Calculated properties

| compound | symmetry | functional | result |
|---|---|---|---|
| tetragonal Sc2Cu2Sb | P4/mbm | r²SCAN | ε2 at 0.5 eV excluding the intraband (Drude) term 21; ε2 at 0.75 eV excluding the intraband (Drude) term 28; ε2 at 1 eV excluding the intraband (Drude) term 38; ε2 at 1.25 eV excluding the intraband (Drude) term 36; ε2 at 1.5 eV excluding the intraband (Drude) term 23; ε2 at 2 eV excluding the intraband (Drude) term 21 |
| cubic RhIr7 | Fm-3m | r²SCAN | ε2 at 3 eV excluding the intraband (Drude) term 17; ε2 at 5 eV excluding the intraband (Drude) term 5.8 |
| hexagonal HfBe5 | P6/mmm | r²SCAN | ε2 at 3 eV excluding the intraband (Drude) term 15; ε2 at 5 eV excluding the intraband (Drude) term 8.1 |
| hexagonal Zr3Rh2AuZn3 | P-62m | r²SCAN | ε2 at 0.5 eV excluding the intraband (Drude) term 110; ε2 at 0.75 eV excluding the intraband (Drude) term 56; ε2 at 1 eV excluding the intraband (Drude) term 37; ε2 at 1.25 eV excluding the intraband (Drude) term 20; ε2 at 1.5 eV excluding the intraband (Drude) term 19; ε2 at 2 eV excluding the intraband (Drude) term 26 |
| Rb2AgPdF6 | Fm-3m | r²SCAN | ε2 at 0.5 eV excluding the intraband (Drude) term 7.8; ε2 at 0.75 eV excluding the intraband (Drude) term 1.1; ε2 at 1 eV excluding the intraband (Drude) term 0.84; ε2 at 1.25 eV excluding the intraband (Drude) term 1.4; ε2 at 1.5 eV excluding the intraband (Drude) term 1.1; ε2 at 2 eV excluding the intraband (Drude) term 0.36 |
| hexagonal Co2Pd6Cu | P-6m2 | r²SCAN | ε2 at 3 eV excluding the intraband (Drude) term 12; ε2 at 5 eV excluding the intraband (Drude) term 5.2 |
| orthorhombic CaCuGe | Pnma | r²SCAN | ε2 at 3 eV excluding the intraband (Drude) term 13; ε2 at 5 eV excluding the intraband (Drude) term 7.1 |
| orthorhombic SrZnAl3 | Cmcm | r²SCAN | ε2 at 0.5 eV excluding the intraband (Drude) term 31; ε2 at 0.75 eV excluding the intraband (Drude) term 32; ε2 at 1 eV excluding the intraband (Drude) term 19; ε2 at 1.25 eV excluding the intraband (Drude) term 18; ε2 at 1.5 eV excluding the intraband (Drude) term 23; ε2 at 2 eV excluding the intraband (Drude) term 28 |
| orthorhombic ScOs3B4 | Cmcm | r²SCAN | ε2 at 3 eV excluding the intraband (Drude) term 17; ε2 at 5 eV excluding the intraband (Drude) term 15 |
| HoAu2Si2 | I4/mmm | r²SCAN | ε2 at 3 eV excluding the intraband (Drude) term 18; ε2 at 5 eV excluding the intraband (Drude) term 7.2 |
| cubic HfNbMo2 | Fm-3m | r²SCAN | ε2 at 3 eV excluding the intraband (Drude) term 21; ε2 at 5 eV excluding the intraband (Drude) term 16 |
| cubic AuZr2S4 | Fd-3m | r²SCAN | ε2 at 0.5 eV excluding the intraband (Drude) term 3.4; ε2 at 0.75 eV excluding the intraband (Drude) term 1.9; ε2 at 1 eV excluding the intraband (Drude) term 1.7; ε2 at 1.25 eV excluding the intraband (Drude) term 2.6; ε2 at 1.5 eV excluding the intraband (Drude) term 3.3; ε2 at 2 eV excluding the intraband (Drude) term 8.3 |
| tetragonal HfTiMoAl | P4mm | r²SCAN | ε2 at 0.5 eV excluding the intraband (Drude) term 38; ε2 at 0.75 eV excluding the intraband (Drude) term 31; ε2 at 1 eV excluding the intraband (Drude) term 23; ε2 at 1.25 eV excluding the intraband (Drude) term 24; ε2 at 1.5 eV excluding the intraband (Drude) term 24; ε2 at 2 eV excluding the intraband (Drude) term 25 |
| hexagonal DyHg2 | P6/mmm | r²SCAN | ε2 at 0.5 eV excluding the intraband (Drude) term 18; ε2 at 0.75 eV excluding the intraband (Drude) term 18; ε2 at 1 eV excluding the intraband (Drude) term 21; ε2 at 1.25 eV excluding the intraband (Drude) term 25; ε2 at 1.5 eV excluding the intraband (Drude) term 20; ε2 at 2 eV excluding the intraband (Drude) term 18 |
| monoclinic Zr2CuSb | P21/m | r²SCAN | ε2 at 0.5 eV excluding the intraband (Drude) term 40; ε2 at 0.75 eV excluding the intraband (Drude) term 28; ε2 at 1 eV excluding the intraband (Drude) term 19; ε2 at 1.25 eV excluding the intraband (Drude) term 16; ε2 at 1.5 eV excluding the intraband (Drude) term 13; ε2 at 2 eV excluding the intraband (Drude) term 16 |
| hexagonal NdPdAs | P63/mmc | r²SCAN | ε2 at 0.5 eV excluding the intraband (Drude) term 8.2; ε2 at 0.75 eV excluding the intraband (Drude) term 2.7; ε2 at 1 eV excluding the intraband (Drude) term 2.4; ε2 at 1.25 eV excluding the intraband (Drude) term 10; ε2 at 1.5 eV excluding the intraband (Drude) term 31; ε2 at 2 eV excluding the intraband (Drude) term 21 |
| rhombohedral InSnSb | R3m | r2SCAN+rVV10 | ε2 at 0.5 eV excluding the intraband (Drude) term 64; ε2 at 0.75 eV excluding the intraband (Drude) term 68; ε2 at 1 eV excluding the intraband (Drude) term 84; ε2 at 1.25 eV excluding the intraband (Drude) term 67; ε2 at 1.5 eV excluding the intraband (Drude) term 47; ε2 at 2 eV excluding the intraband (Drude) term 29 |
| AcRh2Al5 | Immm | r²SCAN | ε2 at 0.5 eV excluding the intraband (Drude) term 55; ε2 at 0.75 eV excluding the intraband (Drude) term 41; ε2 at 1 eV excluding the intraband (Drude) term 36; ε2 at 1.25 eV excluding the intraband (Drude) term 28; ε2 at 1.5 eV excluding the intraband (Drude) term 21; ε2 at 2 eV excluding the intraband (Drude) term 13 |
| tetragonal Y3Pt12Ga | P4/mmm | r²SCAN | ε2 at 0.5 eV excluding the intraband (Drude) term 63; ε2 at 0.75 eV excluding the intraband (Drude) term 41; ε2 at 1 eV excluding the intraband (Drude) term 33; ε2 at 1.25 eV excluding the intraband (Drude) term 23; ε2 at 1.5 eV excluding the intraband (Drude) term 20; ε2 at 2 eV excluding the intraband (Drude) term 23 |
| orthorhombic Ba4Pt3Au | Pmm2 | r²SCAN | ε2 at 0.5 eV excluding the intraband (Drude) term 10; ε2 at 0.75 eV excluding the intraband (Drude) term 5.0; ε2 at 1 eV excluding the intraband (Drude) term 6.6; ε2 at 1.25 eV excluding the intraband (Drude) term 9.1; ε2 at 1.5 eV excluding the intraband (Drude) term 12; ε2 at 2 eV excluding the intraband (Drude) term 14 |
| hexagonal CaPt3Sn2 | P6/mmm | r²SCAN | ε2 at 3 eV excluding the intraband (Drude) term 7.1; ε2 at 5 eV excluding the intraband (Drude) term 6.8 |
| monoclinic Mg2Ag6Zn3 | C2/m | r²SCAN | ε2 at 3 eV excluding the intraband (Drude) term 7.8; ε2 at 5 eV excluding the intraband (Drude) term 2.7 |
| TaCo | P63/mmc | r²SCAN | ε2 at 0.5 eV excluding the intraband (Drude) term 69; ε2 at 0.75 eV excluding the intraband (Drude) term 59; ε2 at 1 eV excluding the intraband (Drude) term 54; ε2 at 1.25 eV excluding the intraband (Drude) term 47; ε2 at 1.5 eV excluding the intraband (Drude) term 36; ε2 at 2 eV excluding the intraband (Drude) term 27 |
| tetragonal TlCu2Se2 | I4/mmm | r²SCAN | ε2 at 3 eV excluding the intraband (Drude) term 6.5; ε2 at 5 eV excluding the intraband (Drude) term 3.8 |
| orthorhombic Hf3Cu6Ga5 | Immm | r²SCAN | ε2 at 3 eV excluding the intraband (Drude) term 12; ε2 at 5 eV excluding the intraband (Drude) term 11 |
| tetragonal FeRu2O6 | P42/mnm | r2SCAN+U | ε2 at 0.5 eV excluding the intraband (Drude) term 14; ε2 at 0.75 eV excluding the intraband (Drude) term 6.2; ε2 at 1 eV excluding the intraband (Drude) term 5.6; ε2 at 1.25 eV excluding the intraband (Drude) term 9.6; ε2 at 1.5 eV excluding the intraband (Drude) term 11; ε2 at 2 eV excluding the intraband (Drude) term 9.4 |
| monoclinic K3Cu8Se6 | C2/m | r²SCAN | ε2 at 3 eV excluding the intraband (Drude) term 3.4; ε2 at 5 eV excluding the intraband (Drude) term 5.9 |
| hexagonal Ti2Mn3Ge | P63/mmc | r²SCAN | ε2 at 0.5 eV excluding the intraband (Drude) term 51; ε2 at 0.75 eV excluding the intraband (Drude) term 49; ε2 at 1 eV excluding the intraband (Drude) term 45; ε2 at 1.25 eV excluding the intraband (Drude) term 39; ε2 at 1.5 eV excluding the intraband (Drude) term 32; ε2 at 2 eV excluding the intraband (Drude) term 23 |
| orthorhombic Y5In6 | Immm | r²SCAN | ε2 at 0.5 eV excluding the intraband (Drude) term 49; ε2 at 0.75 eV excluding the intraband (Drude) term 32; ε2 at 1 eV excluding the intraband (Drude) term 28; ε2 at 1.25 eV excluding the intraband (Drude) term 23; ε2 at 1.5 eV excluding the intraband (Drude) term 21; ε2 at 2 eV excluding the intraband (Drude) term 22 |
| tetragonal Cu2ScSb2O4Se2 | I4/mmm | r2SCAN+rVV10 | ε2 at 0.5 eV excluding the intraband (Drude) term 28; ε2 at 0.75 eV excluding the intraband (Drude) term 8.0; ε2 at 1 eV excluding the intraband (Drude) term 2.8; ε2 at 1.25 eV excluding the intraband (Drude) term 0.66; ε2 at 1.5 eV excluding the intraband (Drude) term 0.78; ε2 at 2 eV excluding the intraband (Drude) term 4.0 |
| tetragonal WNi2Zn | P4/mmm | r²SCAN | ε2 at 3 eV excluding the intraband (Drude) term 17; ε2 at 5 eV excluding the intraband (Drude) term 12 |
| tetragonal Pd15Cu4Ag | P4/mmm | r²SCAN | ε2 at 3 eV excluding the intraband (Drude) term 9.6; ε2 at 5 eV excluding the intraband (Drude) term 5.4 |